First-principles data

| Crystal | Symmetry | Case | Theory | Remark | Result |
|---|---|---|---|---|---|
| BaF | Fddd | - | r2SCAN meta-GGA | may be too low, without LO-TO splitting | phonon cut-off frequency ν_max 252 cm⁻¹ |
| PbZr0.5Hf0.5O3 | Pbam | random alloy | r2SCAN meta-GGA | - | mean separation between nearest-neighbor zirconium and oxygen atoms 2.11 Å; mean separation between nearest-neighbor hafnium and oxygen atoms 2.10 Å |
| SrNiZn2Ga | P4/mmm | - | r2SCAN meta-GGA | - | mean interband ε″ (800–2500 nm) 11 |
| K3WOS3Cl | Pca21 | - | r²SCAN+rVV10 | - | cohesive energy per atom with spin-orbit coupling (SOC) 4.33 eV atom⁻¹ |
| amorphous Si60Y24Al16 oxide | - | - | r2SCAN meta-GGA | a learned potential made the glass | calculated bandgap energy with band tails included 4.899 eV |
| MgAu(SeO₃)₂ | C2/m | - | r²SCAN and HSE06 | - | wavenumber of the most intense infrared band 596 cm⁻¹; integrated intensity of the strongest infrared absorption band 2363 km/mol; combined IR intensity of all vibrational modes 5911 km/mol; max. polar LO freq. 959 cm⁻¹ |
| Th₂NAsO | P3m1 | +0.5% biaxial strain in the (0001) plane | r2SCAN meta-GGA | - | low-frequency dielectric constant 25.3 |
| Nb₂Pd₉Bi | P4/mmm | - | r2SCAN meta-GGA | - | density of states at the Fermi energy including spin-orbit interaction 0.59 per eV per atom |